DFT results

## La3MoO6 [R-3, No. 148]
r2SCAN+U results
C_v(50 K): 38 J/(mol K)
C_v(100 K): 100 J/(mol K)
C_v(200 K): 178 J/(mol K)
C_v(298 K): 211 J/(mol K)
C_v(600 K): 239 J/(mol K)
C_v(1000 K): 245 J/(mol K)

## Ba3ZnIrO6 [C2/c, No. 15]
r²SCAN results
C_v(50 K): 63 J/(mol K)
C_v(100 K): 129 J/(mol K)
C_v(200 K): 202 J/(mol K)
C_v(298 K): 234 J/(mol K)
C_v(600 K): 263 J/(mol K)
C_v(1000 K): 271 J/(mol K)